| Formula | Space group | Method | Remark | Result |
|---|---|---|---|---|
| HfCoGe2Si2 | R3m | GGA-PBE | - | cell volume V (hexagonal axes, 18 atoms) 295.3 Å³ |
| Sc2Mg2AgAu2Zn | P-4m2 | r²SCAN | - | unit cell volume (8 atoms) 145.7 Å³ |
| PtMoSe4 | P-3m1 | GFN1-xTB (tight binding) | doubtful: it relaxed to a cell whose proportions differ from the given one's by over 8% | volume of the conventional unit cell 115.5 Å³; number of formula units Z 1 |
| Zr-Au compound Zr2Au | I4/mmm | r²SCAN | - | cell volume 126.8 Å³; number of formula units Z 2; volume per atom 21.14 Å³ |
| B2 CoTi | - | EAM (force field) | - | conventional cell volume 28.36 Å³; number of formula units Z 1 |
| V6O13 (vanadium oxide) | C2/m | r2SCAN+rVV10 | - | unit cell volume (Z = 2) 428.6 Å³ |
| CsCaAsI6 | P312 | r2SCAN+rVV10 | - | volume of the unit cell 432.4 Å³; number of atoms in the cell 9 |
| ordered Ga0.5Al1.5O3 | P-1 | r²SCAN | - | cell volume V 192.0 Å³; number of atoms in the cell 20 |